Simulation summary

r²SCAN+rVV10 with HSE06 band edges gives tetragonal PdHg(110) deposited on orthorhombic GeS(100) (remark: this method failed a lab check: a barrier's change between two metals on one substrate) an n-type SBH of 0.78 eV and a p-type SBH of 0.91 eV.
r²SCAN+D3(BJ) predicts that monoclinic Bi2Sb2SSeTe4 (Cm, No. 8) (-2% uniaxial strain along [001]) (remark: without LO-TO splitting) has a highest Γ-point phonon frequency of 226 cm^-1.
r²SCAN predicts that diamond(110) with a ScPt overlayer has a specific interfacial energy of 3.45 J m⁻².
r²SCAN+U and HSE06 predicts that cubic RbMnCl3 has a ν of the strongest IR band of 237 cm^-1, an intensity of the strongest IR band of 442 km/mol, a total infrared intensity of 915 km/mol and a highest polar LO phonon frequency of 288 cm^-1.
r²SCAN predicts that hexagonal TiTa2AlC2 (P63/mmc, No. 194) has a shear modulus of 153 GPa, an E of 371 GPa, a Poisson's ratio of 0.21, a theoretical density of 9.88 g/cm^3, an incompressibility K of 216 GPa and a universal anisotropy index (5G_V/G_R + K_V/K_R − 6) of 0.05.
r²SCAN gives tetragonal YRhPtSi2 (P4/nmm, No. 129) a ħω_p of 4.12 eV, an RMS Fermi velocity of 6.08 ×10⁵ m/s, a λ × ρ_0 of 18.2 ×10⁻¹⁶ Ω m², a lowest Drude plasma frequency of 2.29 eV, a ħω_p (max) of 4.77 eV and a resistivity × MFP along the best axis of 13.4 ×10⁻¹⁶ Ω m².
r²SCAN+rVV10 gives P-3m1 SrZn2As2(10-11) on R-3m Sr3P2O8(01-15) a work per unit area to separate the interface into two free surfaces of 0.656 J m⁻², a smallest cross-interface atomic separation of 2.08 angstrom and a potential step due to the interface dipole of 0.479 eV.
r²SCAN+rVV10 predicts that triclinic C24H36N2NiO8 (P1, No. 1) has an E_hull of 135 meV atom⁻¹, an atomisation energy per atom of 4.65 eV atom⁻¹ and a theoretical density of 1.47 g/cm^3.